Calculated properties

formula	space group	method	result
Co3Hf5	P4/mmm	SevenNet-0 (machine-learned potential)	cell volume 139.4 Å³; number of atoms in the cell 8
BHfN2Cl	I-4m2	GGA-PBEsol	cell volume (Z = 2) 132.3 Å³; volume per atom 13.23 Å³
Ru7Ta	Fm-3m	mBEEF	cell volume 439.2 Å³; number of formula units Z 4
C15 TiCo2	Fd-3m	GGA-PBEsol	cell volume 280.5 Å³; number of formula units Z 8